Co3Ga2Al2 in R-3m by DFT (r2SCAN) → net magnetic moment per f.u. 0.00 μB
Pr2Ag2ZnHgGa4 in C222 by PBEsol+SOC (remark: another spin order may be lower) → net magnetic moment per f.u. 4.33 μB
MnCu2Al Heusler alloy in Fm-3m by DFT (PBEsol) → net magnetic moment per f.u. 3.43 μB
Sr2CoWO6 in C2/m, no. 12 by r2SCAN+U → net magnetic moment per f.u. 0.00 μB
HoAgSe2 in P2/m, no. 10 by DFT (r2SCAN) (remark: 4f moments left out) → net magnetic moment per f.u. 0.00 μB
YHS in P-6m2, no. 187 by DFT (r2SCAN) → net magnetic moment per f.u. 0.00 μB
LiRhSi in P4/nmm by DFT (r2SCAN) → net magnetic moment per f.u. 0.00 μB
Ag2MnSnTe4 in I-42m, no. 121 by r2SCAN+rVV10 → net magnetic moment per f.u. 0.00 μB
MoMn3AlAs4 in Cmc21, no. 36 by r2SCAN+rVV10 (remark: the magnetic order is undecided) → net magnetic moment per f.u. 11.1 μB
Ho2Mn2Fe2Si2BC in C2/m, no. 12 by DFT (r2SCAN) (remark: 4f moments left out) → net magnetic moment per f.u. 0.00 μB
YMn2GeSi in I4mm by DFT (r2SCAN) (remark: other calculations of this phase find no net moment) → net magnetic moment per f.u. 4.34 μB
Sr2BiScO6 in Fm-3m, no. 225 by r2SCANh → net magnetic moment per f.u. 0.00 μB
NaPuCO5 in P63/mmc, no. 194 by PBEsol+SOC (remark: other calculations of this phase find no net moment) → net magnetic moment per f.u. 2.77 μB
Yb2NiCdSn2 in Pmc21, no. 26 by DFT (r2SCAN) → net magnetic moment per f.u. 0.00 μB
NbTaTi2O8 in C2/m, no. 12 by LAK (remark: another spin order may be lower) → net magnetic moment per f.u. 1.97 μB
BaLaScTcO6 in R3, no. 146 by DFT (r2SCAN) → net magnetic moment per f.u. 0.00 μB
Mn3C in Pnma by DFT (r2SCAN) (remark: the magnetic order is undecided) → net magnetic moment per f.u. 2.7 μB
LiNi4H5 in I4/m, no. 87 by DFT (r2SCAN) → net magnetic moment per f.u. 0.00 μB
NaTaS2 in P63/mmc by DFT (r2SCAN) → net magnetic moment per f.u. 0.00 μB
Ti6N7 in P-3m1, no. 164 by DFT (r2SCAN) → net magnetic moment per f.u. 0.00 μB
La2PdH4O2 in Cmce by DFT (r2SCAN) → net magnetic moment per f.u. 0.00 μB
Mg3ZnS4 in Pmn21, no. 31 by DFT (r2SCAN) → net magnetic moment per f.u. 0.00 μB
Cs2InCrBr6 in Fm-3m, no. 225 by MVS (remark: not the ground state) → net magnetic moment per f.u. 3.01 μB
Zn3Sn in Fm-3m by DFT (r2SCAN) → net magnetic moment per f.u. 0.00 μB